Computed values

r²SCAN run on cubic GaAs, Ga-site In complexed with Ga-site Si finished: lowest obtained energy ΔE_min at 5.67 Å defect spacing and charge +1, measured from the closest-pair configuration = 0.03 eV
r²SCAN run on CaIrInSn (Amm2, orthorhombic) finished: ⟨V_Bader⟩(Ca) = 14.0 Å3, ⟨V_Bader⟩(Ir) = 27.2 Å3, ⟨V_Bader⟩(In) = 23.1 Å3, ⟨V_Bader⟩(Sn) = 25.0 Å3
r²SCAN+rVV10 run on Ag3Cl8 (C2/m) finished: density of states at the Fermi energy = 0.11 per eV per atom
r²SCAN run on BaLaPd₂ (Pbcm, orthorhombic) finished: bulk modulus B0 = 45 GPa
HSE run on YPt3Ge (P4mm) finished: formation energy per atom = -1.08 eV per atom
r²SCAN+U run on TaVO₄ (P2/c, monoclinic), at 300 K finished: phonon frequency below which 50% of the heat is carried for a grain size of 100 nm = 99 cm^-1, phonon frequency below which 90% of the heat is carried for a grain size of 100 nm = 312 cm^-1
HISS+SOC run on Li₃Ag₂AuF₆ (C2/m, monoclinic) (remark: doubtful) finished: hole eff. mass (directional harmonic avg.) = 5.947 m₀
Boltzmann equation in PET-OMat, on a structure that the potential relaxed and DFT didn't run on Cs₄VSe₄ (P4̄3n, cubic), temperature: 300 (remark: without scattering by spins) finished: bb component of the lattice thermal conductivity tensor at 300 K (BTE with MLIP force constants) = 0.32 W/m·K, c-axis phonon thermal conductivity κph at T = 300 K (Boltzmann transport equation, MLFF) = 0.32 W/m·K
r²SCAN+rVV10 run on Sn₂TeI₂ (R3̄m, rhombohedral) finished: ⟨V_Bader⟩(Sn) = 25.5 Å3, ⟨V_Bader⟩(Te) = 38.6 Å3, ⟨V_Bader⟩(I) = 47.7 Å3
r²SCAN with HSE06 band edges run on YSc₃O₆ (P2₁/m, monoclinic), H in an interstitial position, in the growth that favours it most finished: charge-state +1 formation energy (EF at the VB maximum) = -1.53 eV, charge-state -1 formation energy (EF at the VB maximum) = 5.42 eV
GGA-PBEsol run on Sr₄CuAuBi₂ (P4/nmm, tetragonal), 2 + 2 superlattice finished: cell volume per atom = 30.1 Å³/atom
r²SCAN run on PtGe₂ (Pnnm, orthorhombic) finished: reflectance at a wavelength of 450 nm = 49 %, reflectance at a wavelength of 550 nm = 43 %, reflectance at a wavelength of 633 nm = 41 %, reflectance at a wavelength of 650 nm = 40 %
r²SCAN run on Ti₃Co₃Al (Cmcm, orthorhombic) finished: magnetic moment = 0.00 μB/atom
r²SCAN run on SmCuP₂ (I4/mmm, tetragonal) finished: free-carrier plasma frequency = 5.01 eV, √⟨v_F²⟩ = 9.63 ×10⁵ m/s, product of resistivity and mean free path = 20.6 ×10⁻¹⁶ Ω m², lowest plasma frequency ωp = 1.27 eV, highest plasma frequency ωp in any direction = 6.07 eV, resistivity × MFP along the best axis = 14.1 ×10⁻¹⁶ Ω m²
r²SCAN run on AlVO4 (P2/c) finished: conduction-band density-of-states effective mass = 2.8 m₀, effective density of states in the conduction band at 300 K = 1.2e+20 cm⁻³, splitting between the lowest and second-lowest conduction bands = 0.33 eV, mh* = 1.2 m₀, m*_DOS,h = 2.1 m₀, effective density of states in the valence band at 300 K = 7.8e+19 cm⁻³
r²SCAN run on MgZnPtO₄ (Imma, orthorhombic) finished: κph,a (300 K, r2SCAN BTE) = 26.79 W/m·K, κL along b at 300 K (r2SCAN, phonon BTE) = 49.27 W/m·K, κph ∥ c (300 K, BTE, r2SCAN) = 28.76 W/m·K, cutoff MFP giving half of the total lattice thermal conductivity at 300 K by the BTE with the r2SCAN meta-GGA = 198.6 nm, average lattice thermal conductivity κL at 300 K without isotope scattering (Boltzmann transport equation, r2SCAN) = 35.74 W/m·K, relative weight of four-phonon processes in the scattering of heat-conducting phonons at 300 K (r2SCAN Boltzmann transport) = 5.8 %